Calculated properties

| Formula | Symmetry | Theory | Result |
|---|---|---|---|
| ordered Cd0.5Hg0.5S | P-4m2 | DFT-r2SCAN | cell volume V 103.2 Å³; number of atoms in the cell 4; volume per atom 25.80 Å³ |
| CsCd4As3 | P4/mmm | PET-MAD-S 1.6 (machine-learned potential) | volume of the conventional unit cell (Z = 1) 224.3 Å³ |
| Tl2Mo3O12 | R-3 | r2SCAN+U | volume of the unit cell (hexagonal axes) 2023 Å³; number of atoms in the cell 102 |
| AgSn2 | Pnnm | AM05 | volume of the unit cell 148.6 Å³; number of atoms in the cell 6; volume per atom 24.77 Å³ |
| SrTa2Si2C | P4/mmm | rVV10 | volume of the unit cell (Z = 1) 109.7 Å³ |
| BeGeCTe | I212121 | DFT-PBEsol | cell volume (16 atoms) 265.9 Å³; volume per atom 16.62 Å³ |
| TaNbOs | Cmmm | DFT-r2SCAN | cell volume 198.1 Å³; number of atoms in the cell 12; volume per atom 16.51 Å³ |
| HfP2S6 | Fdd2 | revPBE | volume of the conventional unit cell (Z = 8) 2070 Å³ |
| Hf3S4Te2 | P3m1 | rVV10 | unit cell volume (9 atoms) 229.1 Å³ |
| hexagonal diamond Si | P63/mmc | DFT-PBE | unit cell volume 82.01 Å³; number of atoms in the cell 4 |
| ordered Al0.25Ga0.75N | P3m1 | DFT-PBEsol | unit cell volume (8 atoms) 89.12 Å³; volume per atom 11.14 Å³ |
| La3MgFe8 | R3m | DFT-r2SCAN | unit cell volume (hexagonal axes) 614.2 Å³; number of atoms in the cell 36 |
| Mn6Al2BC | R-3m | DFT-PBEsol | unit cell volume (hexagonal axes) 659.4 Å³; number of atoms in the cell 60; volume per atom 10.99 Å³ |
| K2NiAs2 | Cmcm | PBE0 | unit cell volume (20 atoms) 535.4 Å³ |
| pyrochlore Y2Ti2O7 | Fd-3m | r2SCAN+rVV10 | cell volume V 1022 Å³; number of atoms in the cell 88; volume per atom 11.61 Å³ |
| monoclinic InTaO4 | - | revPBE | volume of the unit cell (Z = 2) 152.4 Å³; volume per atom 12.70 Å³ |
| HgZnO2 | I-42d | DFT-PBEsol | cell volume 230.2 Å³; number of atoms in the cell 16 |
| Sr2CdZn3 | Cm | DFT-r2SCAN | volume of the unit cell 297.7 Å³; number of formula units Z 2 |
| rhombohedral perovskite LaCuO3 | - | LDA+U | volume of the conventional unit cell (hexagonal axes) 328.1 Å³; number of atoms in the cell 30 |
| PtAl4Ge | P4/mmm | r2SCAN+SOC | cell volume V (6 atoms) 106.6 Å³; volume per atom 17.76 Å³ |
| HfAuLi2 | F-43m | DFT (LDA) | unit cell volume (Z = 4) 251.6 Å³ |
| MgF2 | I4_1/amd | DFT-HSE06 | cell volume V 145.7 Å³; number of formula units Z 4 |
| MgCdTe2 | Cm | r2SCAN+rVV10 | unit cell volume 543.4 Å³; number of formula units Z 4 |
| BaMo2As2 | I4/mmm | optB88-vdW | cell volume V (Z = 2) 225.2 Å³ |
| Ta2Nb5C7 | C2/m | DFT-PBEsol | volume of the unit cell (Z = 2) 307.8 Å³; volume per atom 10.99 Å³ |
| Ta6Os3Cu | R3m | DFT-PBE | conventional cell volume (hexagonal axes, 30 atoms) 491.7 Å³ |
| Ni5Sn | C2/m | DFT-r2SCAN | cell volume (12 atoms) 142.1 Å³ |
| WAu7 | Fm-3m | mBEEF | conventional cell volume (32 atoms) 534.2 Å³ |
| Hf5Rh4Zn | P4/mmm | DFT-PBEsol | volume of the conventional unit cell 169.7 Å³; number of atoms in the cell 10 |
| Ti4In3B2 | C2/m | DFT-r2SCAN | volume of the unit cell (72 atoms) 1150 Å³ |
| YMnV2O6 | Pmc2_1 | DFT-r2SCAN | unit cell volume 210.8 Å³; number of atoms in the cell 20 |
| Ca3AsN | Imma | r2SCAN+rVV10 | cell volume V 422.0 Å³; number of formula units Z 4 |